Simulation summary

## LuInSi2O7 (space group C2/m), random alloy
r²SCAN results
mixing energy: 3.7 meV/atom
interaction parameter: 0.081 eV per shared site
density: 5.64 g/cm³
volume above Vegard's law: 0.0 %

## NaPrO2 (space group I41/amd)
r2SCAN-L results
magnetic moment: 0.5 μB/atom